Calculated properties

compound; space group; theory; result
rhombohedral B2AsSb; R3m; PET-MAD-S 1.6 (machine-learned potential); "volume of the conventional unit cell (hexagonal axes) 190.4 Å³; number of formula units Z 3"
hexagonal Zn3Ga2RuSc3; P-62m; DFT-PBEsol; volume of the conventional unit cell (Z = 1) 152.0 Å³
cubic HoCs3Br6; Fm-3m; DFT-PBEsol; "volume of the conventional unit cell 1793 Å³; number of formula units Z 4"
rhombohedral TiCaS2; R-3m; DFT-PBEsol; "volume of the conventional unit cell (hexagonal axes) 212.4 Å³; number of atoms in the cell 12"
AgHg2GaS4; I-42m; DFT-r2SCAN; volume of the conventional unit cell (16 atoms) 379.5 Å³
orthorhombic TlRb2I3; Immm; PET-MAD-S 1.6 (machine-learned potential); "volume of the conventional unit cell 578.5 Å³; number of formula units Z 2"
monoclinic AuBiO2; C2/c; DFT-r2SCAN; volume of the conventional unit cell (Z = 4) 323.0 Å³
tetragonal Nb2ScRbO6; I-42m; MACE-MPA-0 (machine-learned potential); "volume of the conventional unit cell (Z = 2) 255.7 Å³; volume per atom 12.79 Å³"